Within r2SCAN+rVV10, RbNaMgBr<sub>4</sub> (P2<sub>1</sub>/m, No. 11) is found to have an E<sub>hull</sub> of 59 meV atom⁻¹, a cohesive energy (E<sub>coh</sub>) of 3.16 eV per atom and a density of 3.32 g/cm³. La2Rh2Pd (Immm) was studied in r2SCAN, where its atomic volume equals 21.6 A^3/atom. Within LDA, SrLaAgSe3 (Cmcm) is found to have a theoretical electronic band gap of 1.48 eV. Within r2SCAN+rVV10, Ag<sub>3</sub>Te<sub>2</sub>S (Cmcm, No. 63) is found to have a principal EFG component V<sub>zz</sub> at the Te site of 52.4 ×10²¹ V/m², a η of the EFG at Te of 0.27, a principal EFG component V<sub>zz</sub> at the S site of -1.23 ×10²¹ V/m², a η of the EFG at S of 0.91, a S quadrupolar coupling constant C<sub>Q</sub> (absolute value) of 2.06 MHz and a max. NQR freq. (S) of 1.16 MHz. Ta2NbIr (Fm-3m) was studied in r2SCAN, where its bare intraband plasma frequency ħω_p equals 3.38 eV, its ħω of the lowest plasmon equals 15.23 eV, its localised surface plasmon Q factor (−ε<sub>1</sub>/ε<sub>2</sub>) for 633 nm light equals 0.19, its percentage of solar radiation absorbed by an opaque slab equals 35 %, its light transmittance τ<sub>v</sub> of a 10 nm layer equals 12 % and its mean imaginary dielectric constant ε₂ due to interband transitions at wavelengths of 800 to 2500 nm equals 53. Within r2SCAN+rVV10, titanium nitride (100)/monoclinic zirconia (110) (remark: this method failed a lab check: work of separation) is found to have a work of separation W<sub>sep</sub> of 1.32 J m-2. Ca<sub>Na</sub> in antifluorite Na<sub>2</sub>S was studied in HSE06, where its E(0/+1) - E<sub>VBM</sub> equals 3.42 eV and its E<sub>CBM</sub> - E(0/+1) equals 0.11 eV. Within r2SCAN, RhSbS (Pca2<sub>1</sub>, No. 29) is found to have a ratio of bulk modulus to shear modulus of 1.62, a longitudinal wave speed c<sub>L</sub> of 5.62 km s⁻¹, a sound velocity v<sub>T</sub> (shear mode) of 3.27 km s⁻¹, an average speed of sound of 3.62 km s⁻¹, a Debye temperature θ<sub>D</sub> of 407 K and an amorphous limit of the lattice thermal conductivity of 0.96 W/(m·K). MgVO<sub>3</sub> (Imma, No. 74) was studied in r2SCAN+U, where its bulk modulus B equals 113 GPa. Hg<sub>3</sub>(AsO<sub>4</sub>)<sub>2</sub> (P2<sub>1</sub>/c, No. 14) was studied in r2SCAN, where its E<sub>hull</sub> equals 0.0 meV atom⁻¹, its cohesive energy (E<sub>coh</sub>) equals 3.24 eV per atom, its density equals 7.58 g/cm³ and its energy of formation including the spin-orbit interaction equals -0.939 eV per atom. Measurements on Hg3(AsO4)2 (P21/c) find a formation enthalpy of -1271 kJ/mol (298 K). Within r2SCAN, KNO<sub>2</sub> (Cm, No. 8) is found to have a ratio of bulk modulus to shear modulus of 3.16, a longitudinal wave speed c<sub>L</sub> of 3.44 km s⁻¹, a sound velocity v<sub>T</sub> (shear mode) of 1.62 km s⁻¹, an average speed of sound of 1.82 km s⁻¹, a Debye temperature θ<sub>D</sub> of 207 K and an amorphous limit of the lattice thermal conductivity of 0.54 W/(m·K). Eu<sub>2</sub>O<sub>2</sub>Se (P-3m1, No. 164) (-2% [11-20] uniaxial strain) was studied in SevenNet-l3i5 (machine-learned potential) (remark: without LO-TO splitting), where its highest Γ-point phonon frequency equals 365 1/cm.